We ran r2SCAN+rVV10 on SrGa₂Te₂Se₂ [Cccm] and found that its S_vib(50 K) is 47.6 J/(mol K), its S_vib(100 K) is 119.0 J/(mol K), its S_vib(200 K) is 220.5 J/(mol K), its S_vib(298 K) is 286.3 J/(mol K), its S_vib(600 K) is 405.3 J/(mol K) and its S_vib(1000 K) is 494.2 J/(mol K).
We ran DFT (r2SCAN) on Ag₂ScAlO₄ [P-3m1] and found that its S_vib(50 K) is 16.0 J/(mol K), its S_vib(100 K) is 48.0 J/(mol K), its S_vib(200 K) is 112.0 J/(mol K), its S_vib(298 K) is 167.2 J/(mol K), its S_vib(600 K) is 288.8 J/(mol K) and its S_vib(1000 K) is 386.4 J/(mol K).
We ran r2SCAN+rVV10 on Ag₂MnSiSe₄ [Pmn2₁] and found that its S_vib(50 K) is 65.6 J/(mol K), its S_vib(100 K) is 140.0 J/(mol K), its S_vib(200 K) is 248.8 J/(mol K), its S_vib(298 K) is 320.8 J/(mol K), its S_vib(600 K) is 455.2 J/(mol K) and its S_vib(1000 K) is 556.0 J/(mol K).
We ran DFT (r2SCAN) on KSrNb2O6F [Immm] and found that its S_vib(50 K) is 21 J/(mol K), its S_vib(100 K) is 73 J/(mol K), its S_vib(200 K) is 176 J/(mol K), its S_vib(298 K) is 256 J/(mol K), its S_vib(600 K) is 425 J/(mol K) and its S_vib(1000 K) is 559 J/(mol K).
When HgGa₄Sb₄Te [R3m] is calculated with r2SCAN+rVV10, the S_vib(50 K) is 81 J/(mol K), the S_vib(100 K) is 179 J/(mol K), the S_vib(200 K) is 322 J/(mol K), the S_vib(298 K) is 415 J/(mol K), the S_vib(600 K) is 586 J/(mol K) and the S_vib(1000 K) is 712 J/(mol K).
We ran DFT (r2SCAN) on Cs₄Zn₃F₁₀ [Cmce] and found that its S_vib(50 K) is 87 J/(mol K), its S_vib(100 K) is 221 J/(mol K), its S_vib(200 K) is 434 J/(mol K), its S_vib(298 K) is 581 J/(mol K), its S_vib(600 K) is 864 J/(mol K) and its S_vib(1000 K) is 1078 J/(mol K).
When Cs₃MgH₅ [I4/mcm] is calculated with DFT (r2SCAN), the S_vib(50 K) is 63.0 J/(mol K), the S_vib(100 K) is 122.4 J/(mol K), the S_vib(200 K) is 201.6 J/(mol K), the S_vib(298 K) is 259.2 J/(mol K), the S_vib(600 K) is 384.3 J/(mol K) and the S_vib(1000 K) is 488.7 J/(mol K).
When YNiPb [Pnma] is calculated with DFT (r2SCAN), the S_vib(50 K) is 18.3 J/(mol K), the S_vib(100 K) is 50.4 J/(mol K), the S_vib(200 K) is 95.4 J/(mol K), the S_vib(298 K) is 123.9 J/(mol K), the S_vib(600 K) is 175.5 J/(mol K) and the S_vib(1000 K) is 213.6 J/(mol K).
We ran r2SCAN+rVV10 on Cs₂Pt₃S₄ [Fmmm] and found that its S_vib(50 K) is 64.8 J/(mol K), its S_vib(100 K) is 142.2 J/(mol K), its S_vib(200 K) is 257.4 J/(mol K), its S_vib(298 K) is 336.6 J/(mol K), its S_vib(600 K) is 486.9 J/(mol K) and its S_vib(1000 K) is 600.3 J/(mol K).
We ran DFT (r2SCAN) on CdBeS₂ [P-4m2] and found that its S_vib(50 K) is 11.6 J/(mol K), its S_vib(100 K) is 32.0 J/(mol K), its S_vib(200 K) is 71.6 J/(mol K), its S_vib(298 K) is 102.8 J/(mol K), its S_vib(600 K) is 166.8 J/(mol K) and its S_vib(1000 K) is 216.4 J/(mol K).
We ran DFT (r2SCAN) on CuInSeS [R3m] and found that its S_vib(50 K) is 23.6 J/(mol K), its S_vib(100 K) is 58.8 J/(mol K), its S_vib(200 K) is 112.8 J/(mol K), its S_vib(298 K) is 149.6 J/(mol K), its S_vib(600 K) is 217.2 J/(mol K) and its S_vib(1000 K) is 267.6 J/(mol K).
When La2Zr2O7 [C2/m] is calculated with DFT (r2SCAN), the S_vib(50 K) is 23 J/(mol K), the S_vib(100 K) is 76 J/(mol K), the S_vib(200 K) is 177 J/(mol K), the S_vib(298 K) is 260 J/(mol K), the S_vib(600 K) is 429 J/(mol K) and the S_vib(1000 K) is 563 J/(mol K).
When ZnInCrSe₄ [Imma] is calculated with DFT (r2SCAN), the S_vib(50 K) is 28.7 J/(mol K), the S_vib(100 K) is 88.2 J/(mol K), the S_vib(200 K) is 184.8 J/(mol K), the S_vib(298 K) is 249.2 J/(mol K), the S_vib(600 K) is 368.2 J/(mol K) and the S_vib(1000 K) is 456.4 J/(mol K).
We ran r2SCAN+rVV10 on Ba₂SrAl₂As₄ [C2/m] and found that its S_vib(50 K) is 45.0 J/(mol K), its S_vib(100 K) is 126.9 J/(mol K), its S_vib(200 K) is 250.2 J/(mol K), its S_vib(298 K) is 332.1 J/(mol K), its S_vib(600 K) is 484.2 J/(mol K) and its S_vib(1000 K) is 598.5 J/(mol K).
We ran r2SCAN+U on GeVO4 [Cmmm] and found that its S_vib(50 K) is 1.8 J/(mol K), its S_vib(100 K) is 12.6 J/(mol K), its S_vib(200 K) is 48.0 J/(mol K), its S_vib(298 K) is 84.6 J/(mol K), its S_vib(600 K) is 169.8 J/(mol K) and its S_vib(1000 K) is 241.8 J/(mol K).
When YCu2 [Imma] is calculated with DFT (r2SCAN), the S_vib(50 K) is 13.8 J/(mol K), the S_vib(100 K) is 43.2 J/(mol K), the S_vib(200 K) is 87.0 J/(mol K), the S_vib(298 K) is 115.2 J/(mol K), the S_vib(600 K) is 166.5 J/(mol K) and the S_vib(1000 K) is 204.6 J/(mol K).